r2SCAN gives Ba₂Pt₄In₃Sn in P4̄m2 a spectral width of the indefinite-permittivity range of 0.00 eV and a ⟨ε_2^inter⟩ (800–2500 nm) of 37.

r2SCAN gives Ag2Mg(CO3)2 in C2/m a calculated E_g^dir of 2.14 eV.

r²SCAN+rVV10 predicts that PdSb2S4 in P21/c has an average atomic basin volume of palladium from Bader analysis of 19.0 Å³, an average atomic basin volume of antimony from Bader analysis of 23.1 Å³ and an average atomic basin volume of sulfur from Bader analysis of 24.3 Å³.

r2SCAN gives Zr₄CuAu in P4/mmm a 4d orbital population per Zr atom (occupied states) of 3.1, an occupied Zr 4d band centre relative to E_F of -1.68 eV, a 3d orbital population per Cu atom (occupied states) of 9.7, an occupied Cu 3d band centre relative to E_F of -3.44 eV, a 5d orbital population per Au atom (occupied states) of 9.6 and an occupied Au 5d band centre relative to E_F of -5.35 eV.